Calculated properties

| Compound | Space group | Theory | Result |
|---|---|---|---|
| IrInCoS₄ | C2/m | r2SCAN+rVV10 | volume of the unit cell (Z = 16) 2110 Å³ |
| AlLaB₂O₆ | R3̄ | SevenNet-0 (machine-learned potential) | volume of the conventional unit cell (hexagonal axes) 321.9 Å³; number of atoms in the cell 30 |